DFT results

Formula  Space group  System  Method  Remark  Result
HfCuAg2  Fm-3m  -  DFT-r2SCAN  -  atomic volume 16.8 Å^3/atom
tetragonal ScGaGe2  I4/mmm  -  DFT-r2SCAN  -  free-carrier plasma frequency 6.21 eV; RMS Fermi velocity 9.09 ×10⁵ m/s; product of resistivity and mean free path 12.4 ×10⁻¹⁶ Ω m²; lowest Drude plasma frequency 5.29 eV; maximum plasma energy ħω_p 6.62 eV; product of bulk resistivity and mean free path (ρ0λ) along the optimal axis 11.6 ×10⁻¹⁶ Ω m²
tetragonal MgIn2Se4  I-42m  -  WC  -  softest optical mode frequency at q = 0 (negative if unstable) 62.24 cm-1
monoclinic VOI2Br  C2/m  -  r2SCAN+rVV10  -  formation energy from the elements -1.09 eV/atom
VNi2P2  P-3m1  -  DFT-r2SCAN  -  magnitude of CQ(Ni) 7.62 MHz; highest NQR transition frequency for Ni 3.85 MHz; electric field gradient (EFG) Vzz at phosphorus nuclei 1.81 ×10²¹ V/m²; asymmetry parameter η of the P EFG tensor 0.02
trigonal Tm2O2Se  P-3m1  -  DFT-r2SCAN  -  ab-plane hole mass 0.51 m_e; hole effective mass along [001] 5.0 m_e
chalcopyrite BeSiN2  -  at a temperature of 600 K  DFT-r2SCAN  -  median mean free path of heat-carrying phonons 49 nm; median group velocity of heat-carrying phonons 6.2 km/s; median lifetime of heat-carrying phonons 7.2 ps
amorphous Zn0.9Al0.1O0.76N0.19/Si  -  -  DFT-r2SCAN  a learned potential made the glass; this method failed its lab check  gate insulator density ρ_ins 4.855 g/cm3; insulator ε∞ 4.455
tetragonal VZrCN  I4_1md  -  mBEEF  -  atomic volume 10.7 Å^3/atom
tetragonal Y3MgRh2  P4/mmm  -  DFT-r2SCAN  -  400–700 nm absorption cross section per volume of a sphere in water in the small-particle limit 23 μm²/μm³; 700–1350 nm absorption cross section per volume of a sphere in water in the small-particle limit 8.0 μm²/μm³
trigonal YH2Br  P-3m1  at a temperature of 300 K  r2SCAN+rVV10  -  50% thermal conductivity accumulation frequency 76 cm-1; 90% thermal conductivity accumulation frequency 167 cm-1
orthorhombic Zr6CuAu2(113)  Fmmm  -  DFT-r2SCAN  -  surface energy per unit area 1.79 J/m^2